compound, space group, functional, magnetic moment [Bohr magnetons per atom]
Sr2Fe2OS2Cl2, I4/mmm, TM, 0.88